Calculated properties

compound & symmetry & method & density of states at the Fermi level with spin-orbit coupling [per eV per atom] & E_coh with spin-orbit coupling [eV/atom] \\
\hline
Al2PtNi2CoMn2 & P-4m2, No. 115 & r2SCAN & 0.27 & 4.67 \\